- D023 Cu3Zn: DFT-r2SCAN unit cell volume (16 atoms) 190.6 Å³, volume per atom 11.91 Å³
- Mg2Ta5C6 (R-3m): DFT-r2SCAN unit cell volume (hexagonal axes, Z = 3) 471.9 Å³
- Co2RuSn3 (Pmma): DFT-r2SCAN volume of the unit cell (Z = 2) 216.5 Å³, volume per atom 18.04 Å³
- AgNCO (Cmcm): DFT (LDA) (remark: doubtful: it relaxed to a cell whose proportions differ from the given one's by over 8%) cell volume V (16 atoms) 210.0 Å³
- W4SeS7 (Cm): r²SCAN+D3(BJ) unit cell volume (24 atoms) 439.0 Å³
- Sn2IF3 (C2221): DFT-HSE06 unit-cell volume (Z = 4) 589.2 Å³
- NaCuZrSe3 (Cmcm): DFT-r2SCAN volume of the conventional unit cell (Z = 4) 529.8 Å³, volume per atom 22.07 Å³
- La2CP (P1): DFT-r2SCAN volume of the conventional unit cell (32 atoms) 727.0 Å³